{"compound": "VRh2Ir", "space_group": "Ama2", "method": "WC", "density of states within about 0.2 eV of the Fermi level [states/eV per atom]": 0.547}
{"compound": "PbRe2O6", "space_group": "P-31m", "method": "PBEsol+U+SOC", "density of states within about 0.2 eV of the Fermi level [states/eV per atom]": 0.631, "largest spin moment on one atom [μB]": 0.704, "largest orbital moment on one atom, in size [μB]": 0.072}
{"compound": "B19 VPt", "method": "DFT-PBEsol", "density of states within about 0.2 eV of the Fermi level [states/eV per atom]": 0.961, "mean Fermi velocity [10⁵ m/s]": 3.193}
{"compound": "La2Al3Ga", "space_group": "Pmm2", "system": "on the lattice of La2Al3Si", "method": "r2SCAN+D3(BJ)", "remark": "doubtful", "density of states within about 0.2 eV of the Fermi level [states/eV per atom]": 0.566}
{"compound": "Tl2CuSbS4", "space_group": "I-42m", "method": "r2SCAN+SOC", "density of states within about 0.2 eV of the Fermi level [states/eV per atom]": 0.149}
{"compound": "V3Cu", "space_group": "Cmmm", "method": "DFT-HSE06", "density of states within about 0.2 eV of the Fermi level [states/eV per atom]": 0.651, "mean Fermi velocity [10⁵ m/s]": 4.601}
{"compound": "InGa2Si", "space_group": "Pmmm", "system": "cell parameters taken from InGa2Al", "method": "r2SCAN+SOC", "remark": "doubtful: the k-mesh, or the interpolation on it, may be too coarse", "density of states within about 0.2 eV of the Fermi level [states/eV per atom]": 0.415, "mean Fermi velocity [10⁵ m/s]": 10.24}
{"compound": "Ni3Pt", "space_group": "P63/mmc", "method": "DFT (LDA)", "density of states within about 0.2 eV of the Fermi level [states/eV per atom]": 1.808, "spin polarisation near the Fermi level [%]": -68.39, "largest spin moment on one atom [μB]": 0.665, "orbital moment of the most magnetic element [μB]": 0.009}
{"compound": "VMo5Al2", "space_group": "P-4m2", "method": "SOGGA11", "density of states within about 0.2 eV of the Fermi level [states/eV per atom]": 0.380}
{"compound": "Ba2CoSbO6", "space_group": "Fm-3m", "method": "SCAN", "remark": "not the ground state; doubtful: the run may have ended in a false, metastable or unconverged electronic or spin state", "density of states within about 0.2 eV of the Fermi level [states/eV per atom]": 0.561}
{"compound": "Ti2Au4Ni2B", "space_group": "I4/mmm", "method": "r2SCAN+rVV10", "density of states within about 0.2 eV of the Fermi level [states/eV per atom]": 0.891, "spin polarisation near the Fermi level [%]": 14.02, "largest spin moment on one atom [μB]": 1.219}
{"compound": "Ag3Cu2", "space_group": "P4/nmm", "system": "(101) surface, 11.2 Å film", "method": "HSE12", "density of states within about 0.2 eV of the Fermi level [states/eV per atom]": 0.234}
{"compound": "HfCuGa2", "space_group": "P4/mmm", "method": "r2SCAN+D3(BJ)-ATM", "density of states within about 0.2 eV of the Fermi level [states/eV per atom]": 0.297, "mean Fermi velocity [10⁵ m/s]": 7.176}
{"compound": "Ni5Si", "space_group": "P-62m", "method": "DFT (LDA)", "density of states within about 0.2 eV of the Fermi level [states/eV per atom]": 1.224}
{"compound": "Nb4Ni(010)", "space_group": "Fmmm", "system": "8.6 Å slab", "method": "DFT-PBEsol", "density of states within about 0.2 eV of the Fermi level [states/eV per atom]": 1.122}
{"compound": "Ga2PN", "space_group": "P4/mmm", "system": "+1.2% biaxial strain parallel to (001)", "method": "DFT-HSE06", "density of states within about 0.2 eV of the Fermi level [states/eV per atom]": 0.343, "mean Fermi velocity [10⁵ m/s]": 5.487, "energy relative to the unstrained cell [meV/atom]": 3.454, "mean in-plane stress, positive in tension [GPa]": 3.188}
{"compound": "Zr2ZnN", "space_group": "P63/mmc", "method": "HSE12s", "density of states within about 0.2 eV of the Fermi level [states/eV per atom]": 0.332}
{"compound": "MoRh2Zn", "space_group": "P4/mmm", "method": "HISS", "density of states within about 0.2 eV of the Fermi level [states/eV per atom]": 0.426, "mean Fermi velocity [10⁵ m/s]": 7.226, "shear modulus (Hill average) [GPa]": 124.7, "Young's modulus (Hill average) [GPa]": 320.5, "elastic constant C11 [GPa]": 452.9, "elastic constant C12 [GPa]": 129.7}
{"compound": "MgLaRu2Ge2", "space_group": "P4mm", "method": "DFT-HSE06", "density of states within about 0.2 eV of the Fermi level [states/eV per atom]": 0.293}
{"compound": "CuBeSe2", "space_group": "I-42d", "system": "+0.5% strain applied along the [110] axis", "method": "DFT-PBEsol", "density of states within about 0.2 eV of the Fermi level [states/eV per atom]": 0.662, "energy relative to the unstrained cell [meV/atom]": 0.064, "uniaxial stress, positive in tension [GPa]": 0.346}
{"compound": "LaYCuZn", "space_group": "F-43m", "method": "AM05", "density of states within about 0.2 eV of the Fermi level [states/eV per atom]": 0.989, "mean Fermi velocity [10⁵ m/s]": 3.211}
{"compound": "SnRe2S5Te", "space_group": "P3m1", "method": "r2SCAN+D3(BJ)", "density of states within about 0.2 eV of the Fermi level [states/eV per atom]": 0.551}
{"compound": "RbTiBr3", "space_group": "P63/mmc", "system": "-1.6% biaxial strain in the (11-20) plane", "method": "OFR2", "density of states within about 0.2 eV of the Fermi level [states/eV per atom]": 0.467}
{"compound": "SnPbGe4", "space_group": "Imm2", "system": "applied [010]–[100] shear of +6.75%", "method": "DFT (LDA)", "density of states within about 0.2 eV of the Fermi level [states/eV per atom]": 0.174, "energy relative to the unstrained cell [meV/atom]": 7.283, "shear stress [GPa]": 1.262}